Simulation summary

| compound | space group | functional | unit cell volume [Å³] | number of formula units Z |
|---|---|---|---|---|
| VNiGa | P63/mmc | r2SCAN+rVV10 | 74.34 | 2 |
| Sr2MgIn3 | Cm | MACE-MPA-0 (machine-learned potential) | 363.8 | 2 |